intermetallic MnCoPtNi [P4/mmm] by GGA-PBE -> volume of the conventional unit cell 100.8 Å³, number of formula units Z 2
Cs2K3LiF6 [C2] by LDA -> unit cell volume (24 atoms) 435.2 Å³
Hf2ON2 [Immm] by HSE06 -> cell volume V (10 atoms) 136.0 Å³, volume per atom 13.60 Å³
Ag2CdGeS4 [I-4] by GGA-PBEsol -> unit-cell volume (16 atoms) 357.0 Å³
cadmium magnesium telluride (Cd2MgTe3) [I-4m2] by PET-OMat-S+D3(BJ) (machine-learned potential) -> unit-cell volume (12 atoms) 409.3 Å³, volume per atom 34.11 Å³
Ca2GaSbO6 [P21/c] by r2SCAN+rVV10 -> volume of the conventional unit cell (Z = 2) 227.0 Å³
ThTlTe2Br [P21/m] by r2SCAN+SOC -> unit-cell volume (Z = 2) 402.3 Å³
Al6AsP2Sb3 [P31m] by MACE-MPA-0 (machine-learned potential) -> unit cell volume (12 atoms) 304.6 Å³
intermetallic Ti2RhCu3 [Fddd] by r²SCAN -> cell volume 646.1 Å³, number of formula units Z 8, volume per atom 13.46 Å³
Cd2Zn3Hg3S2Te6 [C2] by Stillinger-Weber (force field) -> unit-cell volume 936.7 Å³, number of atoms in the cell 32, volume per atom 29.27 Å³
Er3Ni4Sn4 [I-43m] by GGA-PBE -> unit cell volume (Z = 2) 448.6 Å³
tantalum tungsten molybdenum carbide (TaWMo2C4) [P3m1] by PET-OMat-S (machine-learned potential) -> unit cell volume 85.77 Å³, number of formula units Z 1, volume per atom 10.72 Å³
Pb6Se3TeS2 [P2] by PET-OMat-S (machine-learned potential) -> volume of the unit cell 362.8 Å³, number of atoms in the cell 12
ZnCo4S5 [R3m] by r2SCAN+rVV10 -> unit cell volume (hexagonal axes) 542.1 Å³, number of formula units Z 3, volume per atom 18.07 Å³
intermetallic Fr3RbCu4 [Pmmm] by PET-MAD-S 1.6 (machine-learned potential) -> unit cell volume 321.5 Å³, number of atoms in the cell 8
yttrium aluminum selenide (YAlSe3) [Imma] by SevenNet-0 (machine-learned potential) -> unit cell volume (20 atoms) 480.4 Å³